First-principles data

CoNi2Zn (P4/mmm)
functional: DFT (r2SCAN)
D_calc: 9.02 g/cm3

CaCuScSeTe2 (Cmcm, no. 63)
functional: r2SCAN with spin–orbit coupling
valence-band spin-splitting energy: 0.00 meV
coefficient α of the SOC-induced valence-band spin splitting: 0.00 eV Å
SOC-induced conduction-band spin splitting: 0.00 meV
spin-splitting coefficient αCB: 0.00 eV Å

TaMoRu3Ir3 (P-6m2)
functional: OFR2
E_f: -0.4 eV per atom

Cd3S2Te4Zn3 (Cm, no. 8), biaxially strained by +1% in the (001) plane
functional: DFT (PBEsol)
V/N: 28 Å^3/atom

AsCdP (Pna2_1, no. 33)
functional: TASK
calculated difference between the minimum direct gap and the fundamental gap with the TASK functional: 0.06 eV

As4BeGeSiZn (I-4, no. 82)
functional: hybrid DFT (HSE06)
V/N: 21 Å^3/atom

FeS (Cmme, no. 67), at a temperature of 300 K
functional: r2SCAN+rVV10
median mean free path of heat-carrying phonons: 64 nm
median velocity of the phonons responsible for heat conduction: 2.9 km s⁻¹
median τph (heat carriers): 20 ps

CuMn2Pd6 (P4_2/mnm, no. 136)
functional: DFT (r2SCAN)
D(EF): 0.32 per eV per atom

SiTaTi (P4/nmm, no. 129)
functional: DFT (r2SCAN)
lowest optical-branch frequency at the BZ center (negative for an imaginary mode): 136.8 cm⁻¹

GaLaNNi2 (Cmcm, no. 63)
functional: DFT (r2SCAN)
ρλ along the worst axis: 22.5 ×10⁻¹⁶ Ω m²

MgI2 (0001) (P-3m1) with an Au (111) (Fm-3m) overlayer, coincidence cell 2
functional: r2SCAN+rVV10
minimum distance across the interface d_min: 3.35 Å
interface dipole: 0.887 eV

AuBr6Cs2Ni (I4/mmm, no. 139)
functional: r2SCAN+U+rVV10 shifted to the HSE06 gap
static index of refraction (electronic only): 2.44
electronic dielectric constant: 5.95
refractive index at a wavelength of 589 nm: 3.41
long-wavelength refractive-index anisotropy: 0.489
birefringence at a wavelength of 589 nm: 1.194
direct absorption edge (α = 1 μm⁻¹): 1.65 eV

Ba3P3Sn (P2_1/c, no. 14), V_{P}, at (0.34, 0.03, 0.08), Wyckoff 4e, for the growth condition that minimizes the defect's E_f
functional: r2SCAN+rVV10 with HSE06 band edges
formation energy with the Fermi level at midgap: 0.81 eV

AsLiYb (Pnma, no. 62)
functional: DFT (r2SCAN)
volume-normalised absorption cross-section of a small spherical particle in water over 400–700 nm: 5.3 μm²/μm³
volume-normalised absorption cross-section of a small spherical particle in water over 700–1350 nm: 5.7 μm²/μm³

hexagonal BN, at a temperature of 600 K
functional: r2SCAN+rVV10
median mean free path of heat-carrying phonons: 31 nm
median velocity of the phonons responsible for heat conduction: 11 km s⁻¹
median τph (heat carriers): 2.6 ps

BaF6KV (P3m1, no. 156)
functional: r2SCAN+U
electron effective mass along c: 20 m_0